[DFT-r2SCAN] Ca2MnNi3As4 in P-4m2 (remark: metallic, and in good metals electrons carry most of the heat): B/G = 2.25, longitudinal wave velocity = 5.05 km/s, speed of sound (transverse waves) = 2.67 km/s, v_m = 2.98 km/s, Debye temperature = 346 K, minimum lattice thermal conductivity = 0.88 W/m-K
[r2SCAN+rVV10 with HSE06 band edges] trigonal CaMg₂As₂(0001)/fergusonite GdNbO₄(010) junction (remark: 4f levels left out): band offset VBM(CaMg₂As₂) − VBM(GdNbO₄) = 4.60 eV, band offset CBM(CaMg₂As₂) − CBM(GdNbO₄) = 1.25 eV
[DFT-PBEsol] La₂O₅Sr₂ in Cmcm: net magnetization = 0.00 Bohr magnetons per atom
[DFT-r2SCAN] ZrNi/ZnO(101̄0): energy per unit interface area = -2.00 J/m^2
[DFT-r2SCAN] Co₄MnSc in F4̄3m: Sc 3d partial density of states at the Fermi level per eV per Sc atom = 0.40, Mn 3d partial density of states at the Fermi level per eV per Mn atom = 0.30, Co 3d partial density of states at the Fermi level per eV per Co atom = 1.26
[MACE-MPA-0 (machine-learned potential)] (110) CoRu₃V₄ surface in P4/mmm, film thickness 4.2 Å: γ_surf = 1.96 J/m^2
[DFT-r2SCAN] La2Pd4InGe3 in P-4m2: elastic stiffness C11 = 159 GPa, elastic stiffness C12 = 66.7 GPa, elastic stiffness C13 = 102 GPa, elastic stiffness C33 = 141 GPa, elastic stiffness C44 = 43.6 GPa, elastic stiffness C66 = 27.1 GPa
[r2SCAN+rVV10] AlC₃Y₃ in Pmma: E_exf = 237.1 meV Å⁻², exfoliation energy = 425 meV per atom, Fermi-level DOS of the isolated layer = 0.55 per eV per atom, Φ_monolayer = 4.65 eV, M_tot (monolayer) = 0.81 μB per formula unit
[DFT-HSE06] Cl₆Fr₂LiLu in Fm3̄m: computed direct gap E_g^dir = 6.77 eV, computed E_gap with SO coupling = 6.63 eV, computed spin-orbit-corrected direct band-gap energy = 6.63 eV
[DFT-r2SCAN] ErLi₃Pm₂Se₆ in C2/m: mean atomic volume = 23.9 Å³/atom
[DFT-PBEsol] Hf2TiC3 in I4/mmm (remark: without LO-TO splitting): highest phonon wavenumber at q = 0 (without LO–TO splitting) = 706 cm^-1
[DFT-r2SCAN] lithium niobite (LiNbO₂), O 1s core level, reference: IrO2, in space group 136: binding energy relative to the valence band maximum = 530.98 eV, core-electron binding energy shift (ΔCEBE) = 0.98 eV, core-level binding energy shift due to initial-state effects = -0.11 eV, screening correction to the initial-state core-level shift = 1.09 eV
[HSE06 + spin-orbit coupling] tetragonal thallium monoselenide, p-type carriers: thermoelectric power at 300 K and a carrier density of 1e+18 cm⁻³ = 386 μV/K, thermoelectric power at 300 K and a carrier density of 1e+19 cm⁻³ = 197 μV/K, thermoelectric power at 300 K and a carrier density of 1e+20 cm⁻³ = 60 μV/K
[r2SCAN+rVV10 with HSE06 band edges] I41md TaP(001) on I-42d CaGeN2(110) (remark: this method failed a lab check: a barrier's change between two metals on one substrate): barrier height Φ_Bn = 1.79 eV, barrier height Φ_Bp = 2.22 eV
[r2SCAN+rVV10] Sr3Te2Se in Immm, at 300 K: force from third-order IFCs as % of that from second-order IFCs at classical thermal displacements = 18, percentage contribution of four-phonon processes to the scattering of heat-carrying phonons = 15, percentage of κ_lat carried by phonon coherences = 2
[the study of a defect (r2SCAN, against HSE06's band edges)] Ag₂HgS₃SeSi in Cm, H interstitial defect (Hᵢ): mid-gap defect formation energy in the most favourable chemical-potential limit = 1.05 eV
[DFT-r2SCAN] CuSeO4 in P21/m, (001) surface, ending in O (out of SeO) over Se (out of SeO) and 2 O: shift of the outer O atoms toward the vacuum, relative to the slab midplane = 0.01 Å
[DFT-r2SCAN] LaInSn6 in P4/mmm: magnitude of C_Q(In) = 46.6 MHz, highest-frequency In NQR line = 7.76 MHz
[DFT-r2SCAN] AsB₇K₄Nb₄O₂₄ in P1: computed energy gap = 3.59 eV
[DFT-r2SCAN] ZnIn4Ga5 in C2: principal component of the electric field gradient at the zinc site = 0.74 ×10²¹ V/m², EFG asymmetry (Zn) = 0.68, magnitude of C_Q(Zn) = 2.17 MHz, highest-frequency Zn NQR line = 0.605 MHz
[PET-OMAD-S (machine-learned potential)] MoS₂Se₆Sn₃ in P3m1 (remark: doubtful: it includes the strain energy of another functional's geometry): ΔH_f = -0.32 eV per atom
[HLE17] CsH₃O₁₀S₂Zn₂ in C2/m (remark: doubtful): harmonic mean of the directional hole effective masses = 4.360 m₀
[MACE-MPA-0 (machine-learned potential)] InNZr₂ in R3̄m: min. optical phonon freq. at Γ (imag. as negative) = 86.60 cm^-1
[PET-OMat-S (machine-learned potential)] AlB4N4P in R3m, +2.4% shear strain between [11-20] and [1-100] (remark: without LO-TO splitting): highest phonon wavenumber at q = 0 (without LO–TO splitting) = 1144 cm^-1
[DFT-r2SCAN] La3TcO7 in Cmcm: MFA critical temperature T_c = 181 K, energy width of the spin-wave spectrum = 55 meV, minimum spin-wave velocity = 4.1 km/s
[PBEsol+DMFT] CoCu₇ in Fm3̄m, with the lattice vectors of Rh₇Co: largest long-lived d-shell local moment in the paramagnetic state = 1.771 μB, max. d-shell μ_inst = 1.913 μB
[HSE03] HfTi3CrN4 in Cm (remark: doubtful: it includes the strain energy of another functional's geometry): mixing enthalpy with respect to I4/m Ti₄CrN₄ and I4/m Hf₄CrN₄ = 22.92 meV per atom
[DFT-r2SCAN] (112̄0) HfInSe₂ surface in R3m, film thickness 7.2 Å: computed energy gap = 0.00 eV
[DFT-r2SCAN] AuPd₇ in Fm3̄m: volume magnetization μ_0M = 0.21 T, P(E_F) = -49 %
[DFT-r2SCAN] (021) Ag₃Hf surface in Pmmn: γ_surf = 1.28 J/m^2
[DFT-HSE06] AgK₂NbS₄ in Fddd: computed energy gap = 3.07 eV
[SevenNet-0+D3(BJ) (machine-learned potential)] HgKRbTe in F4̄3m: min. optical phonon freq. at Γ (imag. as negative) = 37.60 cm^-1